Computed values

formula & symmetry & functional & remark & result \\
\hline
cubic pyrochlore yttrium pyrogermanate & - & r2SCAN with HSE06 band edges & - & p-type pinning energy E$_{pin}$(p) − E$_{VBM}$ 1.29 eV; n-type doping limit (E$_{CBM}$ − E$_F$) 0.81 eV \\
tetragonal SrCaSe$_2$ & P4/nmm, No. 129 & r2SCAN+rVV10 with HSE06 band edges & - & p-type pinning energy E$_{pin}$(p) − E$_{VBM}$ -0.52 eV; n-type doping limit (E$_{CBM}$ − E$_F$) -1.32 eV \\
orthorhombic magnesium orthosilicate & Cmc2$_1$, No. 36 & r2SCAN with HSE06 band edges & - & p-type pinning energy E$_{pin}$(p) − E$_{VBM}$ 1.33 eV \\
hexagonal WMoTe$_2$Se$_2$ & P$\bar{6}$m2, No. 187 & r2SCAN+rVV10 with HSE06 band edges & only lower bounds & p-type pinning energy E$_{pin}$(p) − E$_{VBM}$ -1.18 eV; n-type doping limit (E$_{CBM}$ − E$_F$) -1.18 eV \\
Ca3Ti2O7 & Cmc21 & r2SCAN with HSE06 band edges & - & p-type pinning energy E$_{pin}$(p) − E$_{VBM}$ 1.50 eV; n-type doping limit (E$_{CBM}$ − E$_F$) -0.84 eV \\
stannite copper cadmium germanium selenide & - & r2SCAN with HSE06 band edges & - & p-type pinning energy E$_{pin}$(p) − E$_{VBM}$ 0.11 eV; n-type doping limit (E$_{CBM}$ − E$_F$) 0.15 eV \\
trigonal ScAlTeO$_6$ & P$\bar{3}$1c, No. 163 & r2SCAN with HSE06 band edges & only lower bounds & p-type pinning energy E$_{pin}$(p) − E$_{VBM}$ 1.55 eV; n-type doping limit (E$_{CBM}$ − E$_F$) 1.39 eV \\
monoclinic BeSiAsP & Cc, No. 9 & r2SCAN with HSE06 band edges & - & p-type pinning energy E$_{pin}$(p) − E$_{VBM}$ -0.20 eV; n-type doping limit (E$_{CBM}$ − E$_F$) -0.03 eV \\